Computed values

Crystal, Space group, Method, Refractive index at long wavelengths, Electronic permittivity, Refractive index at 589 nm, Birefringence at long wavelengths, Birefringence at 589 nm, Onset of direct absorption at 1 per μm [eV]
AgCu2HS2O10, "C2/m, no. 12", r2SCAN shifted to the HSE06 gap, 2.49, 6.19, 2.65, 0.729, 0.718, 1.67